At the r2SCAN+rVV10 level, a dilute Ir impurity in Ti3Te4 (#12) (remark: it replaces Te; with a chemical potential of -1.14 eV for the replaced atom) shows a heat of solution from its element of 0.97 eV. According to HSE06+SOC, n-type conduction in Sr6YSc(BO3)6 (#148) has a Seebeck coefficient at 300 K (doping 1e+18 per cm³) of -483 μV/K, a Seebeck coefficient at 300 K (doping 1e+19 per cm³) of -292 μV/K, a Seebeck coefficient at 300 K (doping 1e+20 per cm³) of -154 μV/K and a Seebeck coefficient at 300 K (doping 1e+21 per cm³) of -90 μV/K.